Calculated properties

Formula, Symmetry, Theory, Result
Fe2W Laves phase, -, r2SCAN, conventional cell volume (12 atoms) 154.8 Å³
Be2AsN3, Cmc2_1, PET-OMat-S (machine-learned potential), unit cell volume (Z = 4) 211.5 Å³
SiC2N4, I4_122, r2SCAN, unit-cell volume (Z = 8) 2159 Å³; volume per atom 38.55 Å³
ZrSi2O6, C2/c, rigid-ion Morse (force field), unit-cell volume 454.2 Å³; number of atoms in the cell 36
PtPbF6, R-3m, SevenNet-l3i5 (machine-learned potential), unit cell volume (hexagonal axes) 343.9 Å³; number of formula units Z 3
PtTiBa2O6, Fm-3m, LDA, cell volume (40 atoms) 492.4 Å³; volume per atom 12.31 Å³
PtIrTi2Ge2, P-4m2, PET-OMAD-S (machine-learned potential), cell volume (6 atoms) 103.2 Å³
Ag3Cu, R-3m, r2SCAN+D3(BJ)-ATM, "volume of the unit cell (hexagonal axes, Z = 6) 377.8 Å³"
AuIn3As2Te2, P-4m2, r2SCAN+SOC, unit cell volume 246.7 Å³; number of atoms in the cell 8
AgW, Cmmm, PBEsol, conventional cell volume 64.36 Å³; number of formula units Z 2; volume per atom 16.09 Å³
Be4Cu9Mg8, P1, PBEsol, cell volume 289.6 Å³; number of formula units Z 1
Cr2WMoSi8, P-1, MACE-MPA-0 (machine-learned potential), volume of the conventional unit cell 154.7 Å³; number of formula units Z 1; volume per atom 12.89 Å³